## Bi3SbS6 (P21/m), electrons
HSE06+SOC results
Seebeck coefficient α for a doping density of 1e+18/cm³ at 300 K: -452 uV/K
Seebeck coefficient α for a doping density of 1e+19/cm³ at 300 K: -259 uV/K
Seebeck coefficient α for a doping density of 1e+20/cm³ at 300 K: -92 uV/K
Seebeck coefficient α for a doping density of 1e+21/cm³ at 300 K: -32 uV/K